Computed values

When C4H4N6O2 (P21/c, No. 14) is calculated with r2SCAN+rVV10, the hole mass (along b) is 1.5 m_e and the hole mass (at 2° from the normal to the ab plane) is 46 m_e.